[r2SCAN+rVV10] In2O2(C4O4) (C2/m): unit cell volume (24 atoms) = 289.4 Å³, volume per atom = 12.06 Å³
[DFT (r2SCAN)] Ta2VFe3 (P63/mmc): unit cell volume (12 atoms) = 164.8 Å³
[DFT (r2SCAN)] PtNiSi2 (Pmc21): unit cell volume = 107.7 Å³, number of formula units Z = 2
[vdW-DF-cx] InSb2Se4Br (C2/m): unit cell volume = 865.6 Å³, number of formula units Z = 4